Computed values

tetragonal TlSrHfTaO6 (P4/nmm, No. 129); DD-RSH-CAM with spin-orbit coupling; calculated band gap: 3.89 eV
cubic NaCu3MnSe4 (P-43m, No. 215); HSE06; calculated band gap: 0.00 eV
tetragonal BiAl2Te4 (P4/nnc, No. 126); r2SCAN+rVV10; field gradient Vzz (Bi): -63.4 ×10²¹ V/m²; field gradient's asymmetry (Bi): 0.00; quadrupole coupling size (Bi): 647 MHz; highest NQR line (Bi): 108 MHz; field gradient Vzz (Te): -12.8 ×10²¹ V/m²; field gradient's asymmetry (Te): 0.27
MgRh2SnO6 (R3), at 600 K; r2SCAN; frequency below which heat is carried (50%): 76 cm-1; frequency below which heat is carried (90%): 151 cm-1
rhombohedral Sn2Pb3Se2Te3 (R3m, No. 160), under uniaxial strain of -1.6% in the [1-100] direction; PBEsol0; volume: 30.2 Å³ per atom
orthorhombic Mg5TaPt6 (Cmmm, No. 65); r2SCAN; calculated band gap: 0.00 eV
Mg2CdZn2Te5 (I-4m2), Li on Cd's site; r2SCAN+rVV10 with HSE06 band edges (remark: further charges may be stable); unpaired electrons (charge 0): 1; unpaired electrons (charge -1): 0.00
monoclinic Li3DyEr2S6 (C2/m, No. 12); r2SCAN; electron mass (along b): 0.43 m_e; electron mass (along a): 0.43 m_e; electron mass (normal to the ab plane): 0.55 m_e
SiO2 (Ibam), electrons; HSE06+SOC; Seebeck coefficient at 300 K (doping 1e+18 per cm³): -405 μV/K; Seebeck coefficient at 300 K (doping 1e+19 per cm³): -214 μV/K; Seebeck coefficient at 300 K (doping 1e+20 per cm³): -70 μV/K
tetragonal Hf4TiC5 (I4/m, No. 87); r2SCAN; states at the Fermi level per eV per atom of its element (Hf 5d): 0.075; states at the Fermi level per eV per atom of its element (Ti 3d): 0.13; states at the Fermi level per eV per atom of its element (C 2p): 0.15
K4SSe (R-3m); HSE06; calculated smallest direct gap: 3.247 eV
monoclinic Cs3TbEr2Se6 (C2/m, No. 12); r2SCAN+rVV10; hole mass (along b): 0.54 m_e; hole mass (along a): 0.54 m_e; hole mass (normal to the ab plane): 4.0 m_e
monoclinic Cu2CdGeTeSSe2 (Cm, No. 8); r2SCAN; density: 5.562 g/cm³; mean distance to the nearest neighbour: 2.384 Å; lattice constant a: 8.217 Å; lattice constant b: 8.206 Å; lattice constant c: 6.855 Å; β of the conventional cell: 125.6 °
rhombohedral TlW3Re3Se8 (R3, No. 146); HSE06; calculated least direct gap: 1.72 eV; density: 9.93 g/cm³; energy above competing phases: 66 meV/atom
α-zinc metaphosphate; r2SCAN; mean linear thermal expansion at 300 K: 7.3 ppm/K; mean linear thermal expansion from 300 to 1000 K: 8.6 ppm/K; fully quasi harmonic thermal expansion at 300 K: 8.1 ppm/K; mean Gruneisen parameter at 300 K: 0.76; thermal pressure at 300 K: 1.8 MPa/K; zero point swelling: 0.74 % of volume; vs experiment: ZnP2O6 (amorphous): linear thermal expansion coefficient 6.8 10⁻⁶/K (298 K)
(010)-oriented monoclinic Ca2YIrO6 surface (P21/c, No. 14), O-terminated, with O and Ca beneath; r2SCAN; tensile surface stress averaged over directions: 0.2 N/m
hexagonal Zr5In (P-62m, No. 189); PBEsol; lowest optical phonon at the zone centre (negative if imaginary): 79.39 cm⁻¹
monoclinic AuSbO3 (C2/m, No. 12); HSE06+SOC; undoped Seebeck coefficient (best conducting, 300 K): -271 μV/K; undoped Seebeck coefficient (best conducting, 600 K): -144 μV/K; undoped Seebeck coefficient (best conducting, 900 K): -103 μV/K; undoped Seebeck coefficient (second, 300 K): -346 μV/K; undoped Seebeck coefficient (second, 600 K): -200 μV/K; undoped Seebeck coefficient (second, 900 K): -156 μV/K
trigonal Sr3Nb6O11 (P-3m1, No. 164); a fit to the RPA's screening (on r2SCAN's bands); inverse range of the screening: 1.39 Å⁻¹
β-zirconium nitride iodide; r2SCAN+SOC; r2SCAN gap with the coupling: 0.62 eV
monoclinic MgSn(SO4)2 (C2/m, No. 12), electrons; r2SCAN+SOC; Seebeck coefficient at 300 K (doping 1e+18 per cm³): -626 μV/K; Seebeck coefficient at 300 K (doping 1e+19 per cm³): -428 μV/K; Seebeck coefficient at 300 K (doping 1e+20 per cm³): -238 μV/K; Seebeck coefficient at 300 K (doping 1e+21 per cm³): -89 μV/K
orthorhombic Ni3AuN (Pmmm, No. 47); r2SCAN; plasma frequency: 3.72 eV; rms Fermi velocity: 3.19 ×10⁵ m/s; resistivity times mean free path: 12.7 ×10⁻¹⁶ Ω m²; lowest plasma frequency: 3.35 eV; highest plasma frequency: 4.32 eV; resistivity times mean free path along best axis: 10.1 ×10⁻¹⁶ Ω m²
anorpiment (arsenic trisulfide), (010) slab, S-terminated, with S and As beneath, from the bulk band edges; r2SCAN+rVV10; surface electron affinity: 4.06 eV
TlAsF6 (R-3); r2SCAN; gap slope with pressure: -187 meV/GPa; calculated gap slope with log volume: 3.79 eV; calculated least direct gap slope with log volume: 3.67 eV; hydrostatic bulk modulus: 20.2 GPa
monoclinic SiAsH (Pm, No. 6); HSE06; calculated band gap: 2.21 eV
elpasolite Rb2NaYF6 (Fm-3m, No. 225), holes; HSE06+SOC (remark: The holes are so heavy that they may hop rather than move in bands, which the calculation assumes); Seebeck coefficient at 300 K (doping 1e+18 per cm³): 831 μV/K; Seebeck coefficient at 300 K (doping 1e+19 per cm³): 633 μV/K; Seebeck coefficient at 300 K (doping 1e+20 per cm³): 434 μV/K; Seebeck coefficient at 300 K (doping 1e+21 per cm³): 235 μV/K
orthorhombic FeGaO3 (Pna21); r2SCAN+U and HSE06; strongest infrared line: 429 cm-1; strongest infrared line's intensity: 573 km/mol; total infrared intensity: 4221 km/mol; highest polar longitudinal frequency: 759 cm-1
Mg3NiRu2Sn3 (P-62m); r2SCAN; interband ε2 (0.5 eV): 46; interband ε2 (0.75 eV): 61; interband ε2 (1 eV): 33; interband ε2 (1.25 eV): 20; interband ε2 (1.5 eV): 18; interband ε2 (2 eV): 14
hexagonal Nd2Mn3Cu9P7 (P-6, No. 174); r2SCAN; permittivity at 633 nm (ε1): 10; permittivity at 633 nm (ε2): 21
monoclinic Mn2RhSe4 (Cm, No. 8), absolute temperature 300 K; r2SCAN; cubic forces at classical thermal displacements percent of harmonic: 21; four phonon percent of heat carrying phonons scattering: 5; tunnelling percent of conductivity: 9
hexagonal Pu3Br3F5 (P-62m, No. 189); HSE06; calculated gap of one spin: 5.44 eV
Li2CrP2O7 (P21); r2SCAN+U; nearest neighbours (P–O): 1.50 Å; nearest neighbours (Li–O): 1.87 Å; nearest neighbours (Cr–O): 2.00 Å